formula	space group	theory	result
Ag2Ga2TeSe3	C2	DFT (r2SCAN)	unit cell volume 420.2 Å³; number of formula units Z 2
FeSi-type PtAl	-	vdW-DF2	unit cell volume (Z = 4) 127.7 Å³
Cu3SbSe3	Pnma	optB88-vdW	unit cell volume 594.7 Å³; number of atoms in the cell 28
InGa4P4Sb	R3m	DFT-LDA	unit cell volume (hexagonal axes) 663.7 Å³; number of atoms in the cell 30
O1-NiO2	P-3m1	PBE+D3(BJ)	unit cell volume (3 atoms) 30.38 Å³
Sc2GaC MAX phase	-	DFT (r2SCAN)	unit cell volume (8 atoms) 138.2 Å³
TaNbWAg3	Pm	DFT (r2SCAN)	unit cell volume (6 atoms) 101.5 Å³; volume per atom 16.92 Å³
Nb3PbO6	P6_322	DFT (r2SCAN)	unit cell volume 289.0 Å³; number of formula units Z 2